Computed values

Formula	Symmetry	Functional	Result
NaAg3HfS4	Ima2	hybrid DFT (HSE06)	conventional cell volume 907.8 Å³; number of atoms in the cell 36
Sc2Mg2Ru	I4/mmm	r2SCAN+rVV10	unit cell volume 204.5 Å³; number of atoms in the cell 10; volume per atom 20.45 Å³